First-principles data

- chalcopyrite CuBSe2 [I-42d], Br on Se's site: r2SCAN with HSE06 band edges (+1/0) charge transition level above the VBM 1.21 eV, (+1/0) charge transition level below the CBM 1.19 eV, (0/−1) charge transition level above the VBM 1.81 eV, (0/−1) charge transition level below the CBM 0.58 eV
- CdTe, complex formed by a cadmium vacancy defect and substitutional gallium on the cadmium site: r2SCAN (+1/−1) charge transition level above the VBM 0.01 eV